{"formula": "hexagonal La2O3", "sg": "P-3m1", "case": "Sr on La's site next to Sr on La's site", "xc": "DFT-HSE06", "remark": "the host may rearrange around Sr_La–Sr_La(+1); a lower state of Sr_La–Sr_La(+1) may be missing; the host may rearrange around Sr_La(+1)", "binding energy Eb for Fermi level at the host's own trapped hole's level (energy cost of separating the pair) [eV]": 1.38}
{"formula": "tetragonal silver gallium sulfide (101)/orthorhombic calcium zirconate (010) stack", "xc": "r2SCAN+rVV10", "work per unit area to separate the interface into two free surfaces [J m⁻²]": 0.892, "shortest interatomic distance across the interface [Å]": 1.82, "interfacial dipole [eV]": 0.643}
{"formula": "La4MnOSe6", "sg": "P63mc", "case": "at 300 K", "xc": "DFT-r2SCAN", "phonon thermal conductivity in the a direction inside one 100 nm grain [W m-1 K-1]": 0.49, "grain-interior phonon thermal conductivity parallel to b at 100 nm grain size [W m-1 K-1]": 0.49, "single-grain lattice thermal conductivity κl (c axis, 100 nm grain) [W m-1 K-1]": 0.58}
{"formula": "Ni5GaAl2", "sg": "I4/mmm", "xc": "DFT-r2SCAN", "width of the energy range where the principal components of Re ε differ in sign [eV]": 0.00, "⟨ε2^inter⟩ (800–2500 nm)": 27}